Computed values

Task: estimate the a learned potential (on structures that it relaxed and DFT didn't) result for Ni7Si (Fm-3m) (ion: Ni, by: vacancy, directions: 1).
Answer: Em(V_Ni) along the lowest-barrier path (MLIP) 0.96 eV